Computed values

Task: estimate the HSE06 + spin-orbit coupling result for Ti3Ni4Bi2Sb2 in I-42m.
Answer: undoped conductivity over relaxation time (300 K) 1.6e-05 ×10¹⁸ per Ω m s, undoped conductivity over relaxation time (600 K) 0.020 ×10¹⁸ per Ω m s and undoped conductivity over relaxation time (900 K) 0.27 ×10¹⁸ per Ω m s